Calculations on RhRu3Y4 (Pmmm) with DFT-r2SCAN yield an average net Bader charge per Y atom of 1.53 e, an average net Bader charge per Ru atom of -1.53 e and an average net Bader charge per Rh atom of -1.53 e. Calculations on BSe3Tl3 (P21/m) with DFT-HSE06 yield an optical permittivity ε_opt of 8.51, a refractive index of 2.92, a Δn of 0.294, a sub-bandgap reflectance of 0.239 and an optical polarizability of 32.4 Å³ per formula unit. With r2SCAN+rVV10, we obtain for tantalum(110)/lanthanum scandate (001) an interface distance d_int of 1.85 Å. With r2SCAN+rVV10, we obtain for GeSe3Te3Y8 (R-3m) a modulus of rigidity of 38.2 GPa, an elastic modulus (E) of 96.2 GPa, a Poisson ratio of 0.26, a volumetric mass density of 5.64 g/cm^3, a bulk modulus B of 66.1 GPa and an elastic anisotropy index Aᵁ of 1.1. Calculations on AgScO2 (P63/mmc) with r2SCAN shifted to the HSE06 gap yield a long-wavelength limit of the optical refractive index n∞ of 2.19, an optical permittivity ε_opt of 4.81, an index of refraction n for 589 nm light of 2.28, a zero-frequency electronic birefringence Δn(0) of 0.091, a birefringence value (Δn) at λ = 589 nm of 0.115 and an Abbe no. of 20. Calculations on AuGa4La2Pd3 (P-4m2) with DFT-r2SCAN yield a C11 of 153 GPa, a C12 of 63.5 GPa, a C13 of 97.9 GPa, a C33 of 136 GPa, a C44 of 31.6 GPa and a C66 of 3.2 GPa. Calculations on Ba2PdAu3Ge4 (P-4m2) with DFT-r2SCAN yield a partial DOS of Ba 5d states at EF per eV and Ba atom of 0.52, a partial DOS of Pd 4d states at EF per eV and Pd atom of 0.39, a partial DOS of Au 5d states at EF per eV and Au atom of 0.14, a partial DOS of Ge 4s states at EF per eV and Ge atom of 0.073 and a partial DOS of Ge 4p states at EF per eV and Ge atom of 0.58. Calculations on the W vacancy (VW) in B4WY (Pbam) with r2SCAN with HSE06 band edges (remark: further charges may be stable) yield a trap level Et − Ev (-1/-2) of 0.10 eV and a trap depth Ec − Et (-1/-2) of 0.33 eV. With r2SCAN+U, we obtain for Ca2Fe22O33 (P1) a C45 of -0.8 GPa, a C46 of 1.3 GPa and a C56 of -7.9 GPa. Calculations on Ga3Ni7Zn2 (Fmmm) with DFT-r2SCAN yield an absorptive part of the interband relative permittivity at 0.5 eV of 60, an absorptive part of the interband relative permittivity at 0.75 eV of 36, an absorptive part of the interband relative permittivity at 1 eV of 33, an absorptive part of the interband relative permittivity at 1.25 eV of 29, an absorptive part of the interband relative permittivity at 1.5 eV of 22 and an absorptive part of the interband relative permittivity at 2 eV of 14. With DFT-r2SCAN, we obtain for monolayer tungsten disulfide covered by a-Hf0.6Mg0.4O1.6 (remark: a learned potential made the glass; this method failed its lab check) a density of the insulating layer of 7.271 g/cm^3 and an insulator ε∞ of 3.674. With HSEsol, we obtain for Hf2N4NbV (P-1) (P-1 order with 60% unlike pairs) a theoretical VBM–CBM gap of 0.00 eV. With r2SCAN with HSE06 band edges, we obtain for H at an interstitial site (H_i) in CaGa3LaS7 (P21) a trap level Et − Ev (+1/-1) of 1.94 eV and a trap depth Ec − Et (+1/-1) of 1.39 eV. With r2SCAN with HSE06 band edges, we obtain for substitutional Ni on the Mg site (NiMg) in GeMgN2 (I-42d) a trap level Et − Ev (+2/+1) of 0.04 eV, a trap depth Ec − Et (+2/+1) of 3.92 eV, a trap level Et − Ev (+1/0) of 1.29 eV, a trap depth Ec − Et (+1/0) of 2.67 eV, a trap level Et − Ev (0/-1) of 3.38 eV and a trap depth Ec − Et (0/-1) of 0.58 eV. Calculations on CeNa3S6Sc2 (C2/m) with DFT-HSE06 yield a theoretical VBM–CBM gap of 2.59 eV. Calculations on R-3 Zn2SiO4(12-3-1) on R-3m SnSb2Te4(0001), fit 2 with r2SCAN+rVV10 with HSE06 band edges yield a hole barrier from Zn2SiO4 into SnSb2Te4 of -2.60 eV and an electron barrier from SnSb2Te4 into Zn2SiO4 of 2.03 eV.